Calculated properties

AsSeI (P21/c) was studied in r2SCAN+rVV10, where its field gradient Vzz (As) equals -13.1 ×10²¹ V/m², its field gradient's asymmetry (As) equals 0.54, its quadrupole coupling size (As) equals 98.3 MHz, its highest NQR line (As) equals 51.5 MHz, its field gradient Vzz (Se) equals -32.1 ×10²¹ V/m² and its field gradient's asymmetry (Se) equals 0.56.

PtScF7 (P21/c) was studied in r2SCAN, where its field gradient Vzz (Sc) equals -2.53 ×10²¹ V/m², its field gradient's asymmetry (Sc) equals 0.72, its quadrupole coupling size (Sc) equals 13.5 MHz and its highest NQR line (Sc) equals 2.73 MHz.

La2Bi2Ti3O12 (I4/mmm) was studied in r2SCAN, where its field gradient Vzz (La) equals 2.15 ×10²¹ V/m², its field gradient's asymmetry (La) equals 0.00, its quadrupole coupling size (La) equals 10.7 MHz, its highest NQR line (La) equals 2.30 MHz, its field gradient Vzz (Bi) equals -25.3 ×10²¹ V/m² and its field gradient's asymmetry (Bi) equals 0.00.

Within r2SCAN, Rb2KZrOF5 (I4mm) is found to have a field gradient Vzz (O) of -5.20 ×10²¹ V/m², a field gradient's asymmetry (O) of 0.00, a quadrupole coupling size (O) of 3.22 MHz and a highest NQR line (O) of 0.966 MHz.